Computed values

[PBE] CaVPd (Pbcm): volume of the unit cell = 253.6 Å³, number of formula units Z = 4, volume per atom = 21.13 Å³
[r²SCAN] Zr32C31 (Pm-3m): unit cell volume (63 atoms) = 837.3 Å³
[WC] Cu₆MgAl (Fm-3m): cell volume V (Z = 4) = 399.7 Å³
[vdW-DF3-opt1] Cs₂NbO₃F (I4mm): unit cell volume = 250.8 Å³, number of formula units Z = 2
[r²SCAN] HgTaS2 (P-6m2): unit-cell volume = 89.48 Å³, number of atoms in the cell = 4
[r2SCAN+rVV10] LiCu5Be(BF4)F12 (P-1): unit cell volume = 523.2 Å³, number of formula units Z = 2, volume per atom = 10.90 Å³
[HSE06] orthorhombic BiTaO₄: volume of the conventional unit cell = 333.4 Å³, number of formula units Z = 4
[r²SCAN] NaMn₃Ge₄O₁₂ (Im-3): conventional cell volume = 386.8 Å³, number of formula units Z = 2